First-principles data

Crystal & Symmetry & Theory & Result \\
\hline
CaRuO4 & I41/a & hybrid DFT (HSE06) & unit-cell volume (Z = 4) 313.7 Å³; volume per atom 13.07 Å³ \\
Pb2InPO6 & Pmm2 & rev-vdW-DF2 & cell volume V 137.1 Å³; number of atoms in the cell 10; volume per atom 13.71 Å³ \\
KIO3 & Cm & r²SCAN+rVV10 & unit-cell volume 685.6 Å³; number of formula units Z 8 \\
rock-salt PbTe & Fm-3m & GFN1-xTB (tight binding) & unit cell volume 241.4 Å³; number of atoms in the cell 8 \\
Pb3SnTi2O9 & P4/mmm & DFT (PBE) & cell volume V (15 atoms) 195.1 Å³ \\
Sn5S2Se2Te & R-3m & DFT (PBEsol) & unit cell volume (hexagonal axes) 782.8 Å³; number of atoms in the cell 30; volume per atom 26.09 Å³ \\
Y2ScAlN4 & Pmmm & DFT (r2SCAN) & unit cell volume (8 atoms) 100.6 Å³ \\
Ti2N2S & Cmc21 & DFT (PBEsol) & unit-cell volume (20 atoms) 353.4 Å³ \\
Li7ZnB2 & P-6 & DFT (PBE) & volume of the unit cell 149.0 Å³; number of atoms in the cell 10 \\
ScAl3 & R-3m & CHGNet 0.3.0 (machine-learned potential) & volume of the conventional unit cell (hexagonal axes) 625.4 Å³; number of atoms in the cell 36 \\
MnAlB & Cmmm & DFT (PBEsol) & unit cell volume (Z = 4) 129.6 Å³ \\
KLiTeI6 & P312 & r²SCAN+rVV10 & cell volume 369.9 Å³; number of formula units Z 1 \\
Ti5Pd3Si8 & Pm & MACE-MPA-0 (machine-learned potential) & cell volume V 235.7 Å³; number of formula units Z 1; volume per atom 14.73 Å³ \\
ZnIn2SnO6 & P-6m2 & MACE-MPA-0 (machine-learned potential) & cell volume V 131.9 Å³; number of formula units Z 1 \\
B2 ScPt & - & optB86b-vdW & volume of the conventional unit cell 35.30 Å³; number of formula units Z 1 \\
BiSbI6 & R3 & PBE+D3(BJ) & cell volume (hexagonal axes) 990.2 Å³; number of formula units Z 3 \\
Hf3CN2 & P-3m1 & PET-OMat-S (machine-learned potential) & volume of the unit cell (Z = 1) 71.83 Å³ \\
Fe2ZnB2 & Cmmm & DFT (PBE) & conventional cell volume 92.82 Å³; number of atoms in the cell 10 \\
ordered Mg1.5Zn3.5Ga & R-3m & DFT (r2SCAN) & unit cell volume (hexagonal axes) 594.0 Å³; number of atoms in the cell 36 \\
NiVSb2 & P63/mmc & hybrid DFT (HSE06) & unit cell volume (Z = 2) 143.2 Å³ \\
TlGaO2 & R32 & r²SCAN+rVV10 & volume of the unit cell (hexagonal axes, Z = 6) 367.9 Å³; volume per atom 15.33 Å³ \\
HfSiS & P4/nmm & r²SCAN+rVV10 & unit cell volume (6 atoms) 99.00 Å³ \\
GaAlNSb & Pmm2 & DFT (PBEsol) & cell volume 72.97 Å³; number of atoms in the cell 4 \\
LaLuO3 & C2/m & DFT (PBE) & cell volume 291.7 Å³; number of formula units Z 4 \\
ZrBe5 & R32 & DFT (PBE) & cell volume (hexagonal axes, 18 atoms) 210.4 Å³ \\
ordered Ta0.75Nb0.25As & C2 & PET-OMAD-S (machine-learned potential) & unit-cell volume 273.8 Å³; number of atoms in the cell 16 \\
In2Ga2Te3S & Fmm2 & PET-OMAD-S (machine-learned potential) & unit cell volume (32 atoms) 873.2 Å³; volume per atom 27.29 Å³ \\
YSc2N3 & C2/m & DFT (PBEsol) & unit cell volume (24 atoms) 292.9 Å³ \\
MgZr4In5 & P4/mmm & DFT (PBEsol) & conventional cell volume 214.1 Å³; number of atoms in the cell 10; volume per atom 21.41 Å³ \\
BaSrHf2O6 & Cmmm & DFT (PBE) & unit-cell volume 288.5 Å³; number of formula units Z 2 \\
SnSi4Ge4C & Cm & hybrid DFT (HSE06) & volume of the unit cell 398.0 Å³; number of formula units Z 2 \\
Pt2Bi3Sb & Pm & r²SCAN+rVV10 & conventional cell volume 154.3 Å³; number of formula units Z 1 \\